First-principles data

| Crystal | Space group | System | Method | Result |
|---|---|---|---|---|
| nickel(II) chromite | Ima2 | - | r2SCAN+U and HSE06 | frequency of the most intense IR-active phonon 489 cm^-1; infrared intensity IIR of the strongest IR-active phonon 961 km/mol; total IR intensity 4453 km/mol; largest ωLO among the polar modes 722 cm^-1 |
| Ba4Pt2Ag5 | P2/m | - | r2SCAN | interband ε2 at 3 eV 7.5; interband ε2 at 5 eV 4.4 |
| Zn8Ru3La3 | Immm | - | r2SCAN | volume 19 Å3/atom |
| Cu2As4S3Cl2 | P2_1/m | - | r2SCAN+rVV10 | hull distance 33 meV/atom; cohesive energy per atom 3.30 eV atom⁻¹; density 4.05 g/cc |
| VCaF6 | C2/m | - | r2SCAN+U | hull distance 0.0 meV/atom; density 2.65 g/cc |
| gallium nitride (000-1)–Nb4N5 interface | - | - | r2SCAN | interfacial energy 0.96 J/m^2 |
| Zn4AuHf | P6/mmm | - | PET-MAD-S 1.6 (machine-learned potential) | minimum optical phonon frequency ω_min at the Γ point (imaginary modes negative) 72.18 cm^-1 |
| Ru5Y2GeB2 | P4/mbm | - | r2SCAN | spectral position of the reflectivity minimum 520 nm; reflectance at the dip minimum 40 % |
| CrScCa2O6 | P2_1/c | - | r2SCAN+U | VBM offset between the two spin channels 0.68 eV; E_CBM(opposite spin) − E_CBM 1.05 eV |
| SnTa2Se4 | Imm2 | under biaxial strain of +3.6% in the (100) plane, other dimensions fixed | r2SCAN | average nearest-neighbour interatomic distance 2.648 Å; min. Sn–1NN distance 2.900 Å; maximum first-shell bond length around tin 3.495 Å |
| KMo2O2Cl7 | C2/c | (010) surface, ending in KCl3 over 2 Cl and O2Cl2, from the bulk band edges | HSE06 | surface electron affinity (EA) 4.4 eV |
| fluorite-type In2Au | - | - | r2SCAN | dν/dP of the highest-wavenumber mode 4.6 cm-1/GPa; Grüneisen parameter γi of the highest-wavenumber mode 2.50; lowest mode Grüneisen parameter γi, excluding modes below 50 cm-1 2.0; bulk modulus (K) 65 GPa |
| hexagonal AlPdY | P-62m | neutral Al monovacancy, Al-rich chemical potentials | r2SCAN | energy of formation with atoms fixed at their unrelaxed positions 2.15 eV; Δμ_tot 0.0 μ_B |
| Cu3In2KP2 | R-3m | constrained to the KNa2Cu3P2 lattice | PBEsol | minimum optical phonon frequency ω_min at the Γ point (imaginary modes negative) 50.00 cm^-1 |
| (112)-oriented ZnPd2FeP surface | P4/nmm | - | r2SCAN | work function φ 4.8 eV |
| GaRh5As | P4/mmm | - | HSE06 | theoretical bandgap energy 0.0 eV |